First-principles data

| formula | symmetry | method | exfoliation energy by the RPA [meV/Å²] |
|---|---|---|---|
| Bi₂Se₂S | R3̄m | the RPA on parting layers (on PBEsol's orbitals, with rev-vdW-DF2's spacing and relaxation) | 18.3 |